Formula  Symmetry  System  Functional  Remark  Result  lab value
monoclinic CdZn₂Te₃  Cc, #9  hole carriers  HSE06+SOC  -  600 K Seebeck coefficient when doped to 1e+18 carriers per cubic centimeter 552 uV/K; 600 K Seebeck coefficient when doped to 1e+19 carriers per cubic centimeter 355 uV/K; 600 K Seebeck coefficient when doped to 1e+20 carriers per cubic centimeter 171 uV/K; 600 K Seebeck coefficient when doped to 1e+21 carriers per cubic centimeter 54 uV/K  -
cubic ZrIrCuIn  F4̄3m, #216  -  HSE06 hybrid DFT  -  wavenumber of the lowest-lying optical phonon at the Brillouin zone centre (negative if imaginary) 84.26 1/cm  -
In₀.₇₅Sc₀.₂₅TaO₄  P2/c, #13  configurationally random alloy  r2SCAN meta-GGA  -  mixing enthalpy ΔH_mix 2.0 meV atom⁻¹; regular-solution interaction parameter 0.064 eV per shared site; ρ 7.91 g/cm³; volume expansion relative to Vegard's rule 0.0 %  -
tetragonal Zr₂PdCu₃In₂  P4̄m2, #115  -  r2SCAN meta-GGA  -  ρ(300 K) 19.0 uOhm cm  -
Fe5B2As  I4/mcm  -  r2SCAN meta-GGA  -  atomic volume 10.3 Å3/atom  -
trigonal BaMgSbH  P3m1, #156  -  r2SCAN+rVV10  -  in-plane electron effective mass m*_ab 0.31 m0; electron effective mass along c 0.78 m0  -
orthorhombic Ca₄InSi₃  Pmm2, #25  -  r2SCAN meta-GGA  -  mean Ca Bader volume 15.4 Å^3; mean In Bader volume 38.2 Å^3; mean Si Bader volume 35.0 Å^3  -
rhombohedral NdBrF₂  R3̄m, #166  -  r2SCAN+rVV10  4f levels left out  energy above the hull (EAH) 0.0 meV atom⁻¹; ρ 5.73 g/cm³  -
tetragonal NaMnAs  P4/nmm, #129  -  r2SCAN meta-GGA  -  energy above the hull (EAH) 0.0 meV atom⁻¹; cohesive energy (E_coh) 3.07 eV per atom; ρ 4.13 g/cm³  density = 4.09 g/cm³ (Cu2Sb type, measured density)
orthorhombic CS₂  Pbcn, #60  -  DFT-LDA  doubtful  electron band mass 1.62 m0  -
C19H14IN  P-1  -  r2SCAN+rVV10  -  atomic volume 10.4 Å3/atom  -
cubic HfGa₁₂  Im3̄, #204  -  r2SCAN meta-GGA  -  reflectivity at 450 nm 80 %; reflectivity at 550 nm 80 %; reflectivity at 633 nm 81 %; reflectivity at 650 nm 81 %  -
trigonal HfTi₄S₄Se₆  P3m1, #156  [11̄00] axis strained uniaxially by -2.4%  r2SCAN+D3(BJ)  -  atomic volume 21.1 Å3/atom  -
L10 MnGa  P4/mmm  dilute Ru solute  r2SCAN meta-GGA  it replaces Mn; with a chemical potential of -0.4 eV for the replaced atom  enthalpy of solution from the pure element -0.44 eV  -
orthorhombic KLiPu₂O₄  Cmcm, #63  -  r2SCAN+U  -  magnitude of m_s(Pu) with SOC 4.18 Bohr magnetons; net spin moment with SOC 9.71 μB per formula unit  -
orthorhombic La₂Cu₂O₅  Ima2, #46  -  HSE06 hybrid DFT  -  calculated smallest valence-to-conduction band separation at the same k-point 2.15 eV  -